{"formula": "ordered Mg0.5Cd0.25Zn0.25Te", "sg": "C2", "xc": "LDA", "remark": "doubtful: it includes the strain energy of another functional's geometry", "ΔE vs. P-4m2 order [meV per atom]": -3.928}